Compound, Symmetry, Case, Method, Deformation potential constant E_1 for electrons [eV]
Bi3InS6, R3m, -, "strained cells' levels (r2SCAN, without spin-orbit coupling)", 4.8
spinel Y2MgSe4, -, -, "strained cells' levels (r2SCAN, without spin-orbit coupling)", 2.3
TlCuO, I-4m2, "temperature: 900, bands: hse06, carriers: electrons, doping: 19", "strained cells' levels (r2SCAN, without spin-orbit coupling)", 0.8
Ag2ZnSiTe4, I-4, -, "strained cells' levels (r2SCAN, without spin-orbit coupling)", 5.6